Simulation summary

When Mg3Zn4O7 (space group R3m, #160) is calculated with r2SCAN+D3(BJ)-ATM, the CBM effective mass is 0.29 mₑ.
When C5H3NO5 (space group C2/c, #15) is calculated with r2SCAN+rVV10, the CBM effective mass is 12.00 mₑ.
We ran DFT (PBEsol) on Cd2SiGeN4 (space group I-4) (3 + 3 superlattice) and found that its CBM effective mass is 0.21 mₑ.
We ran r2SCAN meta-GGA on CdPbBr6 (space group R-3, #148) and found that its CBM effective mass is 0.30 mₑ.
When NaCu2VTe4 (space group P-42m, #111) is calculated with r2SCAN meta-GGA, the CBM effective mass is 2.01 mₑ.
When La2NiPuO8 (space group P-1, #2) is calculated with r2SCAN+U, the CBM effective mass is 1.60 mₑ.
When C12H14MnN4O14 (space group P-1, #2) is calculated with r2SCAN+U+rVV10, the CBM effective mass is 2.40 mₑ.
When Rb2NaBO3 (space group C2, #5) is calculated with r2SCAN meta-GGA, the CBM effective mass is 0.50 mₑ.
We ran DFT (PBEsol) on ordered RbO2I0.25Cl0.75 (space group Imm2, #44) (+1% [010] uniaxial strain) (remark: doubtful) and found that its CBM effective mass is 0.83 mₑ.
When Sr2InSbO6 (space group Fm-3m) is calculated with r2SCAN meta-GGA, the CBM effective mass is 0.24 mₑ.
When KAlH4 (space group Pnma, #62) is calculated with r2SCAN meta-GGA, the CBM effective mass is 0.78 mₑ.
When BaAgCuS2 (space group Cmme, #67) is calculated with r2SCAN meta-GGA, the CBM effective mass is 0.57 mₑ.
When RbHCl (space group P21/c, #14) is calculated with r2SCAN+rVV10, the CBM effective mass is 0.93 mₑ.
We ran r2SCAN meta-GGA on KAu2AsO4 (space group I222, #23) and found that its CBM effective mass is 0.49 mₑ.
We ran r2SCAN meta-GGA on Na4PbGe2S6 (space group C2) and found that its CBM effective mass is 0.59 mₑ.
When gamma-TeO2 (shear strain of +6.75% between the [010] and [100] directions) is calculated with r2SCAN meta-GGA, the CBM effective mass is 0.65 mₑ.
When GaPSSe3 (space group P1, #1) is calculated with r2SCAN meta-GGA, the CBM effective mass is 0.80 mₑ.
When MgUF6 (space group Fm-3m, #225) is calculated with r2SCAN+U, the CBM effective mass is 28.00 mₑ.
We ran r2SCAN meta-GGA on Bi4PdO7 (space group C2/m, #12) and found that its CBM effective mass is 0.41 mₑ.
We ran MN15-L on ordered K0.5Na0.5ZnAs (space group P-3m1, #164) and found that its CBM effective mass is 0.11 mₑ.
When ordered Cd0.4Zn0.6Te (space group R3m, #160) is calculated with DFT (PBEsol), the CBM effective mass is 0.07 mₑ.
We ran r2SCAN meta-GGA on CuCNSe (space group P63mc, #186) (remark: doubtful) and found that its CBM effective mass is 0.54 mₑ.
When Sr2IrH5 (space group I4mm, #107) is calculated with DFT (PBEsol), the CBM effective mass is 0.59 mₑ.
We ran r2SCAN+rVV10 on Cs3TlCa2Cl9 (space group P-3m1, #164) and found that its CBM effective mass is 8.40 mₑ.
We ran r2SCAN+D3(BJ) on La2CAt2 (space group P-3m1, #164) and found that its CBM effective mass is 0.57 mₑ.
We ran r2SCAN meta-GGA on TlFeB2O6 (space group R-3, #148) (remark: not the ground state) and found that its CBM effective mass is 1.26 mₑ.
When C10H12O3N2 (space group P1, #1) is calculated with r2SCAN+rVV10, the CBM effective mass is 3.00 mₑ.
When BiGa2AlO6 (space group C2/c, #15) is calculated with r2SCAN meta-GGA, the CBM effective mass is 1.20 mₑ.
We ran r2SCAN+U on AgNiO(AsO4) (space group P-1, #2) and found that its CBM effective mass is 4.70 mₑ.
We ran TASK on Sr2CdBiSb (space group Cmc21) and found that its CBM effective mass is 0.14 mₑ.
When Al2STe2 (space group Imm2, #44) is calculated with r2SCAN meta-GGA (remark: doubtful), the CBM effective mass is 0.37 mₑ.
When Cu2HgBr3I (space group P1, #1) is calculated with GFN1-xTB (tight binding), the CBM effective mass is 0.31 mₑ.